When orthorhombic O6 Sb2 W1 (space group Fmm2) is calculated with r²SCAN+D4, the unit cell volume is 501.1 Å³ and the number of formula units Z is 4. We ran r²SCAN+rVV10 on tetragonal Ge3 La1 Ru1 (space group I4mm) and found that its cell volume V is 197.2 Å³, its number of atoms in the cell is 10 and its volume per atom is 19.72 Å³. When orthorhombic Hg1 S3 Zn2 (space group Cmc2₁) is calculated with HSE06, the cell volume V (Z = 4) is 522.0 Å³ and the volume per atom is 21.75 Å³. We ran r2SCAN on FePd5CuIn (space group P4/mmm) and found that its conventional cell volume (Z = 1) is 118.0 Å³ and its volume per atom is 14.75 Å³.